Computed values

Calculations on the lithium strontium ruthenium fluoride LiSrRuF₆ [P312] with r²SCAN yield an energy separation to the next valence band of the same spin of 0.00 eV and an energy offset to the valence-band maximum of the other spin channel of 0.41 eV. Calculations on cobalt-site iron (Fe_Co) in intermetallic RhCo₃ [P6₃/mmc] (1 in 18) with HSE06 yield a near-Fermi-level density of states (DOS, window half-width ≈ 0.4 eV) of 0.368 states/eV per atom, a spin polarization near the Fermi level of -40.60 %, a total spin moment m_s of the cell of 42.57 μ_B and a largest single-site spin moment (m_max) of 3.361 μ_B. Calculations on Y₄GaCSb [Cmcm] with r²SCAN yield a 4d orbital population per Y atom (occupied states) of 1.9, a 4s orbital population per Ga atom (occupied states) of 1.3, a normalized first moment of the occupied Ga 4s projected density of states about E_F of -6.04 eV, a 4p orbital population per Ga atom (occupied states) of 2.7, a normalized first moment of the occupied Ga 4p projected density of states about E_F of -1.25 eV and a 2p orbital population per C atom (occupied states) of 3.3. With r²SCAN, we obtain for LaMg3In2 [C2/m] a 5d orbital population per La atom (occupied states) of 2.4, a normalized first moment of the occupied La 5d projected density of states about E_F of -1.83 eV, a 4f orbital population per La atom (occupied states) of 0.1, a normalized first moment of the occupied La 4f projected density of states about E_F of -1.13 eV, a 5s orbital population per In atom (occupied states) of 1.4 and a normalized first moment of the occupied In 5s projected density of states about E_F of -5.77 eV. With HSE06, we obtain for alpha-GaO(OH) [Pnma] a high-frequency dielectric constant of 3.37, an index of refraction of 1.83, a Δn of 0.007, a normal-incidence reflectivity from ε_∞ of 0.087 and an electronic polarizability volume of 3.45 Å³ per formula unit. Experiment gives GaO(OH) (Pnma) a refractive index of 1.827 (at 589 nm). With r²SCAN+rVV10, we obtain for R3̄ BaSnF₆(011̄2) with a P4₂/mnm MgSb₂O₆(001) overlayer a W_sep of 1.29 J m⁻², a shortest distance across the interface of 1.95 angstrom and a dipole-induced potential shift at the interface of 0.962 eV. With r²SCAN, we obtain for NiGe2 [Cmce] a λ_dip (reflectance) of 720 nm and a dip reflectance of 54 %. Calculations on the thorium platinum germanide ThPt₂Ge₂ [P4/nmm] with r²SCAN (remark: In frozen waves, with the same functional and other k-points, the mode nearest to the one at 12 cm⁻¹ lies at 7i, so that frequency is doubtful) yield a percent change in lattice parameter a per 1% change in volume of 0.36 and a percent expansion of the c axis for 1% volume expansion of 0.28. With r²SCAN, we obtain for intermetallic SrAg₂ZnSn [Imm2] an elastic stiffness constant C11 of 90.1 GPa, an elastic stiffness constant C12 of 25.4 GPa, an elastic stiffness constant C13 of 54.6 GPa, an elastic stiffness constant C22 of 95.9 GPa, an elastic stiffness constant C23 of 51.8 GPa and an elastic stiffness constant C33 of 82.5 GPa. With r²SCAN+U, we obtain for GeV₂O₄F₂ [Pnma] a percent change in lattice parameter a per 1% change in volume of 0.20, a percent change in lattice parameter b per 1% change in volume of 0.39 and a percent expansion of the c axis for 1% volume expansion of 0.40. With PET-OMat-S (machine-learned potential), we obtain for the cobalt aluminum silicide Co₄Al₃Si [R3] (+5.4% shear strain between [1-100] and [0001]) a strain energy per atom of 8.951 meV per atom and a shear stress of 4.544 GPa. With r²SCAN, we obtain for intermetallic Fe₁₄NiIr [Cmmm] a μ_0M of 2.42 T and a spin polarization at the Fermi level of -46 %. Calculations on the lithium plutonium bromide Li₃PuBr₈ [C2/m] with r²SCAN+rVV10 yield a total magnetic moment per atom of 0.25 Bohr magnetons per atom. With r²SCAN, we obtain for the hafnium chromium germanide HfCrGe [Pnma] a mean-field ordering temperature of 1710 K, a Weiss constant θ of -1470 K and a spin-wave bandwidth of 365 meV. Calculations on intermetallic Ca₂AuIn₈ [P4/mmm] with r²SCAN yield a plasma frequency of 5.63 eV, a root-mean-square Fermi velocity of 8.55 ×10⁵ m/s, an electrical resistivity times electron MFP of 14.2 ×10⁻¹⁶ Ω m², a minimum plasma energy ħω_p of 4.89 eV, a largest principal plasma frequency of 5.96 eV and a product of bulk resistivity and mean free path (ρ_0λ) along the optimal axis of 13.1 ×10⁻¹⁶ Ω m². Calculations on Li₁₃P₄N₁₀Br₃ [Fm3̄m] with r²SCAN yield a formation energy per atom of -1.08 eV per atom. Calculations on the silver zirconium selenide Ag₄ZrSe₄ [I4̄2m] with r²SCAN+rVV10 yield a B/G ratio of 4.40, a speed of sound (longitudinal) of 3.25 km s⁻¹, a shear-wave speed c_s of 1.36 km s⁻¹, an average sound velocity of 1.54 km s⁻¹, a Debye characteristic temperature of 155 K and a minimum lattice thermal conductivity of 0.38 W/(m·K). Calculations on LaHf2Zn9 [R-3m] with r²SCAN yield a main component V_zz of the EFG tensor at La of -2.66 ×10²¹ V/m², a η_Q(La) of 0.00, a modulus of the lanthanum nuclear quadrupole coupling e²Qq/h of 13.2 MHz, a La NQR frequency ν_NQR (highest line) of 2.83 MHz, a main component V_zz of the EFG tensor at Hf of 6.35 ×10²¹ V/m² and a η_Q(Hf) of 0.00. Calculations on R-3 MgPdF6(21-3-2) on P42/mnm MgF2(110) with r²SCAN+rVV10 yield a W_sep of 0.85 J m⁻², a shortest distance across the interface of 1.91 angstrom and a dipole-induced potential shift at the interface of -0.32 eV. Calculations on the potassium zinc scandium chloride KZnScCl₆ [P3̄1c] with r²SCAN+rVV10 yield a m*_DOS (electrons) of 4.0 m_0, an effective DOS N_c (T = 300 K) of 2e+20 cm⁻³, a gap to the next-higher conduction band of 0.00 eV, an effective mass of a hole (m*_h) of 6.2 m_0, a density-of-states mass m_d* for holes of 12 m_0 and an effective valence band density of states (300 K) of 1e+21 cm⁻³. With HSE06, we obtain for the gold tin antimonide Au₂SnSb [R3̄m] (-1.5% biaxial strain in the (11-20) plane) a lowest Γ-point phonon frequency excluding acoustic modes (imaginary reported as negative) of 76.21 cm-1. With r²SCAN+rVV10, we obtain for Y8P3Te3Se [R-3m] a calculated E_gap with SO coupling of 0.00 eV. With r²SCAN+rVV10, we obtain for C₁₃H₁₇BCl₂N₂ [Cc] a distance to the convex hull of 176 meV per atom, a cohesive energy per atom of 4.71 eV per atom and a D_calc of 1.39 g/cm^3. Calculations on La3FeC3 [Cmcm] with r²SCAN yield a maximum spin moment within an atomic sphere of 1.37 μ_B. Calculations on intermetallic BaAuZn₂Sn [I4mm] with SevenNet-l3i5 (machine-learned potential) yield a lowest Γ-point phonon frequency excluding acoustic modes (imaginary reported as negative) of 28.52 cm-1. Calculations on the titanium gallium carbide Ti₆Ga₂C [P4/mmm] (-2% uniaxial strain along [001]) with PBEsol yield a lowest Γ-point phonon frequency excluding acoustic modes (imaginary reported as negative) of 142.8 cm-1. Calculations on intermetallic NbWMoCr [F4̄3m] with r²SCAN yield a real part of the dielectric function at 633 nm of 3.5 and an imaginary relative permittivity (2nk) at 633 nm of 26. Calculations on a tantalum-on-lithium antisite (Ta_Li) in M-LiTa₃O₈ with HSE06 yield a charge-state transition level (4+/3+) referenced to the VBM of 4.09 eV, a charge-state transition level (4+/3+) under the CBM of 0.85 eV, a charge-state transition level (3+/2+) referenced to the VBM of 4.21 eV and a charge-state transition level (3+/2+) under the CBM of 0.73 eV. Calculations on Sr2CrTaO6 [P4/mbm] with PBEsol+DMFT (remark: not the ground state) yield a maximum long-time d-shell magnetic moment in the paramagnetic phase of 2.885 μ_B and a maximum short-time (τ = 0) d-shell moment of 3.033 μ_B. Calculations on intermetallic BaCd₂(110) [Imma] (11.0 Å film) with MS0 (remark: doubtful: it includes the strain energy of another functional's geometry) yield a surface energy σ of 0.61 J m⁻². Calculations on the sodium plutonium vanadium bromide NaPuVBr₆ [P3̄1c] with r²SCAN+U yield an absolute local spin moment on Pu including SOC of 4.65 μ_B and an absolute local spin moment on V including SOC of 2.60 μ_B. With HSE12s, we obtain for SnSi3 [R-3m] (-1.5% biaxial strain in the (0001) plane) a calculated band gap of 0.44 eV.